Calculated properties

r2SCAN+rVV10 run on K3SrHf2W2O12 (P-4m2) finished: plasma frequency along a = 2.72 eV, plasma frequency along b = 2.72 eV, plasma frequency along c = 2.71 eV, highest plasma frequency of any direction = 2.72 eV